First-principles data

| Compound | Space group | Theory | Conventional cell volume (24 atoms) [Å³] | Volume per atom [Å³] |
|---|---|---|---|---|
| TaNbW2S2O6 | Cm | DFT (PBE) | 319.6 | 13.32 |